Calculated properties

* LiYPtSn (F-43m): DFT (r2SCAN) hull distance 0.0 meV per atom, cohesive energy 4.65 eV/atom, crystal density 9.03 g cm⁻³, formation enthalpy with spin-orbit coupling -0.979 eV/atom
* Ra2PrBiO6 (R-3): hybrid DFT (HSE06) (remark: 4f levels left out) computed Eg (direct) 3.67 eV, computed band gap with SOC 3.63 eV, computed minimum direct band gap with spin-orbit coupling 3.69 eV
* P-3m1 CaMg2As2(0001) on Pbca HfO2(010): r2SCAN+rVV10 work of separation W_sep 1.25 J/m2, smallest cross-interface atomic separation 1.94 Å, interface dipole Δ -0.79 eV
* YZr5 (P-62m): DFT (r2SCAN) avg. Bader vol. (Y) 18.4 Å3, avg. Bader vol. (Zr) 25.9 Å3